Calculated properties

Compound	Symmetry	Theory	Remark	Result
CaAl2Si2-type BaMg2As2	-	HSE06 with spin–orbit coupling	-	Seebeck coefficient α at 900 K without doping -270 uV/K
LaMg3Bi3	R-3	r2SCAN with spin–orbit coupling	The undoped crystal's own electrons and holes change the coefficient by 10 μV/K or more up to 10¹⁸ per cm³ at 600 K and up to 10¹⁹ at 900 K, and the second set's often at heavier doping and lower temperature too. Those values hang on the gap, and on giving electrons and holes the same relaxation time. r2SCAN usually makes a gap too narrow. HSE06 gives these bands a gap of 0.48 eV	Seebeck coefficient α at 300 K without doping 136 uV/K; Seebeck coefficient α at 600 K without doping 106 uV/K; Seebeck coefficient α at 900 K without doping 93 uV/K
LaTe2	P4/nmm, tetragonal	r2SCAN with spin–orbit coupling	The undoped crystal's own electrons and holes change the coefficient by 10 μV/K or more up to 10²⁰ per cm³ at 300 K, up to 10²¹ at 600 K and up to 10²¹ at 900 K, and the second set's often at heavier doping and lower temperature too. Those values hang on the overlap, and on giving electrons and holes the same relaxation time. r2SCAN can close a real gap	Seebeck tensor component S_aa at 300 K without doping 1 uV/K; Seebeck tensor component S_aa at 600 K without doping 2 uV/K; Seebeck tensor component S_aa at 900 K without doping 3 uV/K
La2ZnSnS5	Cmc2_1, orthorhombic	HSE06 with spin–orbit coupling	-	Seebeck tensor component S_aa at 600 K without doping -361 uV/K; Seebeck tensor component S_aa at 900 K without doping -342 uV/K; Seebeck tensor component S_bb at 600 K without doping 196 uV/K; Seebeck tensor component S_bb at 900 K without doping 176 uV/K; Seebeck coefficient S_c of the undoped material at 600 K 84 uV/K; Seebeck coefficient S_c of the undoped material at 900 K -17 uV/K
half-Heusler LuNiSb	F-43m, cubic	r2SCAN with spin–orbit coupling	The undoped crystal's own electrons and holes change the coefficient by 10 μV/K or more up to 10¹⁸ per cm³ at 300 K, up to 10¹⁹ at 600 K and up to 10²⁰ at 900 K, and the second set's often at heavier doping and lower temperature too. Those values hang on the gap, and on giving electrons and holes the same relaxation time. HSE06 gives these bands a gap of 0.31 eV	Seebeck coefficient α at 300 K without doping 130 uV/K; Seebeck coefficient α at 600 K without doping 64 uV/K; Seebeck coefficient α at 900 K without doping 34 uV/K